potassium tantalum oxide (K3TaO4) [Pmn21, No. 31] was studied in r²SCAN, where its net magnetic moment equals 0.00 μB per formula unit.